Crystal  Symmetry  Case  Theory  Remark  Result
CuAu-ordered CuInTe2  P-4m2  conduction-band electrons  HSE06+SOC  -  thermoelectric power (TEP) at 900 K with doping of 1e+18 per cubic centimetre -388 μV K⁻¹; thermoelectric power (TEP) at 900 K with doping of 1e+19 per cubic centimetre -300 μV K⁻¹; thermoelectric power (TEP) at 900 K with doping of 1e+20 per cubic centimetre -137 μV K⁻¹
Te2 W1  P-6m2  conduction-band electrons  r²SCAN+SOC  The undoped crystal's own electrons and holes change the coefficient by 10 μV/K or more up to 10¹⁹ per cm³ at 900 K, and the second set's often at heavier doping and lower temperature too. Those values hang on the gap, and on giving electrons and holes the same relaxation time. r2SCAN usually makes a gap too narrow  thermoelectric power (TEP) at 900 K with doping of 1e+18 per cubic centimetre -237 μV K⁻¹; thermoelectric power (TEP) at 900 K with doping of 1e+19 per cubic centimetre -499 μV K⁻¹; thermoelectric power (TEP) at 900 K with doping of 1e+20 per cubic centimetre -331 μV K⁻¹; thermoelectric power (TEP) at 900 K with doping of 1e+21 per cubic centimetre -147 μV K⁻¹
HfZnPN  R-3m  electrons  r²SCAN+SOC  The undoped crystal's own electrons and holes change the coefficient by 10 μV/K or more up to 10¹⁹ per cm³ at 600 K and up to 10²⁰ at 900 K, and the second set's often at heavier doping and lower temperature too. Those values, of which some even have their sign reversed, hang on the gap, and on giving electrons and holes the same relaxation time. r2SCAN usually makes a gap too narrow. HSE06 gives these bands a gap of 0.78 eV  thermoelectric power (TEP) at 900 K with doping of 1e+18 per cubic centimetre 63 μV K⁻¹; thermoelectric power (TEP) at 900 K with doping of 1e+19 per cubic centimetre -25 μV K⁻¹; thermoelectric power (TEP) at 900 K with doping of 1e+20 per cubic centimetre -259 μV K⁻¹; thermoelectric power (TEP) at 900 K with doping of 1e+21 per cubic centimetre -104 μV K⁻¹
K3 Li1 O7 P2  C2221  conduction-band electrons  HSE06+SOC  -  thermoelectric power (TEP) at 900 K with doping of 1e+18 per cubic centimetre -552 μV K⁻¹; thermoelectric power (TEP) at 900 K with doping of 1e+19 per cubic centimetre -355 μV K⁻¹; thermoelectric power (TEP) at 900 K with doping of 1e+20 per cubic centimetre -170 μV K⁻¹
distorted perovskite SrHfS3  -  holes  r²SCAN+SOC  -  thermoelectric power (TEP) at 900 K with doping of 1e+18 per cubic centimetre 693 μV K⁻¹; thermoelectric power (TEP) at 900 K with doping of 1e+19 per cubic centimetre 495 μV K⁻¹; thermoelectric power (TEP) at 900 K with doping of 1e+20 per cubic centimetre 305 μV K⁻¹; thermoelectric power (TEP) at 900 K with doping of 1e+21 per cubic centimetre 156 μV K⁻¹
Ag2 B1 Ga1 O4  I-4  conduction-band electrons  r²SCAN+SOC  The undoped crystal's own electrons and holes change the coefficient by 10 μV/K or more up to 10¹⁸ per cm³ at 900 K, and the second set's often at heavier doping and lower temperature too. Those values hang on the gap, and on giving electrons and holes the same relaxation time. r2SCAN usually makes a gap too narrow. HSE06 gives these bands a gap of 2.03 eV  thermoelectric power (TEP) at 900 K with doping of 1e+18 per cubic centimetre -412 μV K⁻¹; thermoelectric power (TEP) at 900 K with doping of 1e+19 per cubic centimetre -296 μV K⁻¹; thermoelectric power (TEP) at 900 K with doping of 1e+20 per cubic centimetre -126 μV K⁻¹
Li1 Nb3 O8  Cmcm  conduction-band electrons  r²SCAN+SOC  -  thermoelectric power (TEP) at 900 K with doping of 1e+18 per cubic centimetre -691 μV K⁻¹; thermoelectric power (TEP) at 900 K with doping of 1e+19 per cubic centimetre -492 μV K⁻¹; thermoelectric power (TEP) at 900 K with doping of 1e+20 per cubic centimetre -295 μV K⁻¹; thermoelectric power (TEP) at 900 K with doping of 1e+21 per cubic centimetre -101 μV K⁻¹
La3BiO3  C2/m  holes  r²SCAN+SOC  The undoped crystal's own electrons and holes change the coefficient by 10 μV/K or more up to 10¹⁸ per cm³ at 600 K and up to 10¹⁹ at 900 K, and the second set's often at heavier doping and lower temperature too. Those values hang on the gap, and on giving electrons and holes the same relaxation time. r2SCAN usually makes a gap too narrow. HSE06 gives these bands a gap of 0.89 eV  thermoelectric power (TEP) at 900 K with doping of 1e+18 per cubic centimetre 386 μV K⁻¹; thermoelectric power (TEP) at 900 K with doping of 1e+19 per cubic centimetre 416 μV K⁻¹; thermoelectric power (TEP) at 900 K with doping of 1e+20 per cubic centimetre 271 μV K⁻¹; thermoelectric power (TEP) at 900 K with doping of 1e+21 per cubic centimetre 83 μV K⁻¹
K1 Na1 O4 S1  P3m1  holes  HSE06+SOC  The holes are so heavy that they may hop rather than move in bands, which the calculation assumes  thermoelectric power (TEP) at 900 K with doping of 1e+18 per cubic centimetre 891 μV K⁻¹; thermoelectric power (TEP) at 900 K with doping of 1e+19 per cubic centimetre 692 μV K⁻¹; thermoelectric power (TEP) at 900 K with doping of 1e+20 per cubic centimetre 494 μV K⁻¹; thermoelectric power (TEP) at 900 K with doping of 1e+21 per cubic centimetre 296 μV K⁻¹
O7 Pb3 Ti2  I4/mmm  conduction-band electrons  r²SCAN+SOC  -  thermoelectric power (TEP) at 900 K with doping of 1e+18 per cubic centimetre -670 μV K⁻¹; thermoelectric power (TEP) at 900 K with doping of 1e+19 per cubic centimetre -471 μV K⁻¹; thermoelectric power (TEP) at 900 K with doping of 1e+20 per cubic centimetre -274 μV K⁻¹; thermoelectric power (TEP) at 900 K with doping of 1e+21 per cubic centimetre -99 μV K⁻¹
Cs4Mg3H10  Cmce  electrons  HSE06+SOC  -  thermoelectric power (TEP) at 900 K with doping of 1e+18 per cubic centimetre -653 μV K⁻¹; thermoelectric power (TEP) at 900 K with doping of 1e+19 per cubic centimetre -456 μV K⁻¹; thermoelectric power (TEP) at 900 K with doping of 1e+20 per cubic centimetre -264 μV K⁻¹; thermoelectric power (TEP) at 900 K with doping of 1e+21 per cubic centimetre -104 μV K⁻¹
Au2 F6 Pd1  P-1  conduction-band electrons  HSE06+SOC  -  thermoelectric power (TEP) at 900 K with doping of 1e+18 per cubic centimetre -756 μV K⁻¹; thermoelectric power (TEP) at 900 K with doping of 1e+19 per cubic centimetre -558 μV K⁻¹; thermoelectric power (TEP) at 900 K with doping of 1e+20 per cubic centimetre -360 μV K⁻¹; thermoelectric power (TEP) at 900 K with doping of 1e+21 per cubic centimetre -165 μV K⁻¹
titanite-type CaAlTaO5  -  conduction-band electrons  r²SCAN+SOC  -  thermoelectric power (TEP) at 900 K with doping of 1e+18 per cubic centimetre -784 μV K⁻¹; thermoelectric power (TEP) at 900 K with doping of 1e+19 per cubic centimetre -586 μV K⁻¹; thermoelectric power (TEP) at 900 K with doping of 1e+20 per cubic centimetre -388 μV K⁻¹; thermoelectric power (TEP) at 900 K with doping of 1e+21 per cubic centimetre -197 μV K⁻¹
BaAl2Te2Se2  Cccm  holes  HSE06+SOC  -  thermoelectric power (TEP) at 900 K with doping of 1e+18 per cubic centimetre 655 μV K⁻¹; thermoelectric power (TEP) at 900 K with doping of 1e+19 per cubic centimetre 457 μV K⁻¹; thermoelectric power (TEP) at 900 K with doping of 1e+20 per cubic centimetre 263 μV K⁻¹; thermoelectric power (TEP) at 900 K with doping of 1e+21 per cubic centimetre 98 μV K⁻¹
Cu1 Sc1 Si1  P-62m  holes  HSE06+SOC  -  thermoelectric power (TEP) at 900 K with doping of 1e+18 per cubic centimetre -14 μV K⁻¹; thermoelectric power (TEP) at 900 K with doping of 1e+19 per cubic centimetre -14 μV K⁻¹; thermoelectric power (TEP) at 900 K with doping of 1e+20 per cubic centimetre -14 μV K⁻¹; thermoelectric power (TEP) at 900 K with doping of 1e+21 per cubic centimetre 4 μV K⁻¹
F2 O4 Pb2 Se1  C2/c  holes  r²SCAN+SOC  -  thermoelectric power (TEP) at 900 K with doping of 1e+18 per cubic centimetre 693 μV K⁻¹; thermoelectric power (TEP) at 900 K with doping of 1e+19 per cubic centimetre 495 μV K⁻¹; thermoelectric power (TEP) at 900 K with doping of 1e+20 per cubic centimetre 296 μV K⁻¹; thermoelectric power (TEP) at 900 K with doping of 1e+21 per cubic centimetre 105 μV K⁻¹
CsCa(N3)3·H2O  P-1  holes  HSE06+SOC  The holes are so heavy that they may hop rather than move in bands, which the calculation assumes  thermoelectric power (TEP) at 900 K with doping of 1e+18 per cubic centimetre 835 μV K⁻¹; thermoelectric power (TEP) at 900 K with doping of 1e+19 per cubic centimetre 637 μV K⁻¹; thermoelectric power (TEP) at 900 K with doping of 1e+20 per cubic centimetre 439 μV K⁻¹; thermoelectric power (TEP) at 900 K with doping of 1e+21 per cubic centimetre 245 μV K⁻¹
Cl4 K1 Tl1  I41/a  holes  r²SCAN+SOC  The holes are so heavy that they may hop rather than move in bands, which the calculation assumes  thermoelectric power (TEP) at 900 K with doping of 1e+18 per cubic centimetre 856 μV K⁻¹; thermoelectric power (TEP) at 900 K with doping of 1e+19 per cubic centimetre 657 μV K⁻¹; thermoelectric power (TEP) at 900 K with doping of 1e+20 per cubic centimetre 459 μV K⁻¹; thermoelectric power (TEP) at 900 K with doping of 1e+21 per cubic centimetre 261 μV K⁻¹
Ge1 Hf3 O8  I-42m  conduction-band electrons  HSE06+SOC  -  thermoelectric power (TEP) at 900 K with doping of 1e+18 per cubic centimetre -818 μV K⁻¹; thermoelectric power (TEP) at 900 K with doping of 1e+19 per cubic centimetre -620 μV K⁻¹; thermoelectric power (TEP) at 900 K with doping of 1e+20 per cubic centimetre -422 μV K⁻¹; thermoelectric power (TEP) at 900 K with doping of 1e+21 per cubic centimetre -227 μV K⁻¹
In1 La1 S3  Pnma  holes  r²SCAN+SOC  The undoped crystal's own electrons and holes change the coefficient by 10 μV/K or more up to 10¹⁸ per cm³ at 900 K, and the second set's often at heavier doping and lower temperature too. Those values hang on the gap, and on giving electrons and holes the same relaxation time. r2SCAN usually makes a gap too narrow. HSE06 gives these bands a gap of 1.79 eV  thermoelectric power (TEP) at 900 K with doping of 1e+18 per cubic centimetre 729 μV K⁻¹; thermoelectric power (TEP) at 900 K with doping of 1e+19 per cubic centimetre 547 μV K⁻¹; thermoelectric power (TEP) at 900 K with doping of 1e+20 per cubic centimetre 349 μV K⁻¹; thermoelectric power (TEP) at 900 K with doping of 1e+21 per cubic centimetre 152 μV K⁻¹
As2 Ba1 Mg1 Sr1  Cmc21  conduction-band electrons  HSE06+SOC  -  thermoelectric power (TEP) at 900 K with doping of 1e+18 per cubic centimetre -544 μV K⁻¹; thermoelectric power (TEP) at 900 K with doping of 1e+19 per cubic centimetre -348 μV K⁻¹; thermoelectric power (TEP) at 900 K with doping of 1e+20 per cubic centimetre -170 μV K⁻¹; thermoelectric power (TEP) at 900 K with doping of 1e+21 per cubic centimetre -82 μV K⁻¹
Ga2 In1 N3  Cmc21  conduction-band electrons  HSE06+SOC  -  thermoelectric power (TEP) at 900 K with doping of 1e+18 per cubic centimetre -410 μV K⁻¹; thermoelectric power (TEP) at 900 K with doping of 1e+19 per cubic centimetre -220 μV K⁻¹; thermoelectric power (TEP) at 900 K with doping of 1e+20 per cubic centimetre -78 μV K⁻¹
YTa3N6  P21/m  electrons  r²SCAN+SOC  The undoped crystal's own electrons and holes change the coefficient by 10 μV/K or more up to 10¹⁸ per cm³ at 900 K, and the second set's often at heavier doping and lower temperature too. Those values hang on the gap, and on giving electrons and holes the same relaxation time. r2SCAN usually makes a gap too narrow. HSE06 gives these bands a gap of 1.29 eV  thermoelectric power (TEP) at 900 K with doping of 1e+18 per cubic centimetre -326 μV K⁻¹; thermoelectric power (TEP) at 900 K with doping of 1e+19 per cubic centimetre -410 μV K⁻¹; thermoelectric power (TEP) at 900 K with doping of 1e+20 per cubic centimetre -225 μV K⁻¹; thermoelectric power (TEP) at 900 K with doping of 1e+21 per cubic centimetre -55 μV K⁻¹
CaMgP2Se6  R3  electrons  r²SCAN+SOC  -  thermoelectric power (TEP) at 900 K with doping of 1e+18 per cubic centimetre -695 μV K⁻¹; thermoelectric power (TEP) at 900 K with doping of 1e+19 per cubic centimetre -496 μV K⁻¹; thermoelectric power (TEP) at 900 K with doping of 1e+20 per cubic centimetre -298 μV K⁻¹; thermoelectric power (TEP) at 900 K with doping of 1e+21 per cubic centimetre -104 μV K⁻¹